crystal; symmetry; method; result
LiAgFe2S4; Pc; DFT-r2SCAN; conventional cell volume (Z = 2) 325.8 Å³
Cu5InO4; I222; DFT-r2SCAN; conventional cell volume (Z = 4) 546.8 Å³